DFT results

SnTa2O6 in C2/c
functional: HSE
unit cell volume (36 atoms): 467.7 Å³